Simulation summary

PbAg4Cl6 (Cm) | r²SCAN+rVV10 | Pb-site Vzz 3.48 ×10²¹ V/m² | asymmetry parameter η of the Pb EFG tensor 0.40
YCuAg (P21/c) | r2SCAN meta-GGA | Ag-site Vzz -5.75 ×10²¹ V/m² | asymmetry parameter η of the Ag EFG tensor 0.82